DFT results

r2SCAN meta-GGA gives Bi2Cu(SeO3)4 (space group P21/c, No. 14) a total spin moment of 1.00 μB per formula unit. r2SCAN meta-GGA gives BaPbCl4 (space group P4/mmm) a total spin moment of 0.00 μB per formula unit. r2SCAN+rVV10 predicts that Tl2MoO4 (thallous molybdate) (space group C2/m, No. 12) has a total spin moment of 0.00 μB per formula unit. r2SCAN meta-GGA gives TaNiBe (space group P4/nmm, No. 129) (remark: the magnetic order is undecided) a total spin moment of 0.29 μB per formula unit. r2SCAN meta-GGA predicts that BaTeF6 (space group Fdd2, No. 43) has a total spin moment of 0.00 μB per formula unit. SCAN+rVV10 gives Ag2CoAl3 (space group P4/mmm, No. 123) (remark: another spin order may be lower) a total spin moment of 0.92 μB per formula unit. DFT-LDA predicts that CdMnTe2 (space group C2/m, No. 12) has a total spin moment of 0.00 μB per formula unit. r2SCAN meta-GGA predicts that CrSi2P2Br2 (space group Cm, No. 8) has a total spin moment of 0.00 μB per formula unit. r2SCAN+rVV10 predicts that Ga2TeF4 (space group Cmcm, No. 63) has a total spin moment of 0.00 μB per formula unit. TASK predicts that A-gadolinium sesquioxide (remark: other calculations of this phase find no net moment) has a total spin moment of 14.0 μB per formula unit. r2SCAN meta-GGA gives InTaO4 (indium orthotantalate) (space group P4/m, No. 83) a total spin moment of 0.00 μB per formula unit. r2SCAN meta-GGA gives Li2CuP (space group P63/mmc, No. 194) a total spin moment of 0.00 μB per formula unit. r2SCAN+rVV10 predicts that NiCN2 (nickel cyanamide) (space group Pnnm, No. 58) has a total spin moment of 0.00 μB per formula unit. r2SCAN+D4 predicts that Cd3Se4 (space group P-421m) has a total spin moment of 0.00 μB per formula unit. r2SCAN+rVV10 gives CeScCdH7 (space group Immm, No. 71) a total spin moment of 0.00 μB per formula unit. r2SCAN meta-GGA gives YbSiF7 (space group P21, No. 4) a total spin moment of 1.00 μB per formula unit.